First-principles data

Within PBEsol, a neutral In interstitial in TlHgInCl₆ (P312, no. 149) (27 atoms per supercell) is found to have a net spin moment of the cell of 1 μB and a largest spin moment on one atom of 0.328 μB.

Within PBEsol, a neutral Ga-on-P antisite (site 6 of 6) in Ga₂Al₂P₃As (P1, no. 1) (32 atoms per supercell) (remark: doubtful: the moment doesn't fit the electron count, so bands are partly filled on this k-mesh) is found to have a net spin moment of the cell of 1.002 μB and a largest spin moment on one atom of 0.167 μB.

Within HSE06, an Y-on-Ra substitution in radium oxide (Fm3̄m, no. 225) (1/16 substitution) (remark: doubtful) is found to have a net spin moment of the cell of 0.000 μB and a largest spin moment on one atom of 0.000 μB.

Within SCAN+rVV10, Si substituting for As (site 3 of 3) in Al7N2As5 (Cm) (1 in 10) (remark: doubtful) is found to have a net spin moment of the cell of 0.251 μB and a largest spin moment on one atom of 0.037 μB.

A Sr-on-K substitution in CsK₂ScP₂O₈ (P3̄m1, no. 164) (1/4 substitution) was studied in MVS (remark: doubtful), where its net spin moment of the cell equals 1 μB.

Within LDA, a Se-on-Ag substitution (site 1 of 2) in silver thiophosphate (Pmn2₁, no. 31) (1/12 substitution) is found to have a net spin moment of the cell of 0.998 μB and a largest spin moment on one atom of 0.231 μB.

A Pb-on-Na substitution (site 2 of 2) in Na₂CdTiO₄ (I4̄, no. 82) (10% Pb substitution) was studied in PBEsol (remark: doubtful), where its net spin moment of the cell equals 0.408 μB and its largest spin moment on one atom equals 0.046 μB.

An I-on-S substitution (site 1 of 3) in Li₅GaS₄ (P2₁/m, no. 11) (1/16 substitution) was studied in optB88-vdW, where its net spin moment of the cell equals 0.999 μB and its largest spin moment on one atom equals 0.270 μB.

Within rev-vdW-DF2, a P-on-Se substitution (site 4 of 4) in SnSSe (P3m1, no. 156) (8.33% P substitution) (remark: doubtful: the moment doesn't fit the electron count, so bands are partly filled on this k-mesh) is found to have a net spin moment of the cell of 0.745 μB and a largest spin moment on one atom of 0.101 μB.

A neutral Co vacancy in CaCoC2O6 (R-3) (40-atom cell) was studied in PBEsol, where its net spin moment of the cell equals 7 μB and its largest spin moment on one atom equals 2.758 μB.

Within r2SCAN+D3(BJ), a neutral Ge-site vacancy in hafnium germanate (P4/nbm, no. 125) (48 atoms per supercell) is found to have a net spin moment of the cell of 0.000 μB and a largest spin moment on one atom of 0.000 μB.

Within r2SCAN+rVV10, a Ru-on-Al substitution in 2H-copper aluminum oxide (P6₃/mmc, no. 194) (12.5% Ru substitution) is found to have a net spin moment of the cell of 1 μB and a largest spin moment on one atom of 0.689 μB.

Within PBEsol+SOC, a Bi-on-S substitution in Mg₂AgInS₄ (I4̄2m, no. 121) (12.5% Bi substitution) (remark: doubtful) is found to have a net spin moment of the cell of 0.172 μB and a largest spin moment on one atom of 0.043 μB.

A Pt-on-Ni substitution (next to 6 Au and 6 Ni) in Ni₇Au₂ (P3̄1m, no. 162) (1/21 substitution) was studied in HSE06 (remark: doubtful), where its net spin moment of the cell equals 18.02 μB.

A neutral Cl interstitial in RbLiPbCl₆ (P312, no. 149) (27 atoms per supercell) was studied in vdW-DF2, where its net spin moment of the cell equals 1 μB and its largest spin moment on one atom equals 0.185 μB.

Within r2SCAN, a neutral As-site vacancy (next to 4 In) in In₂Al₃PAs₄ (R3m, no. 160) (40 atoms per supercell) (remark: doubtful) is found to have a net spin moment of the cell of 0.926 μB.

Within r2SCAN+rVV10, a Si-on-O substitution (site 3 of 3) in molybdenum trioxide-II (1/24 substitution) (remark: doubtful) is found to have a net spin moment of the cell of 0.444 μB and a largest spin moment on one atom of 0.067 μB.

A Se-on-Ta substitution in wolframite-type scandium tantalate (1/4 substitution) was studied in r2SCAN+D3(BJ), where its net spin moment of the cell equals 1 μB and its largest spin moment on one atom equals 0.153 μB.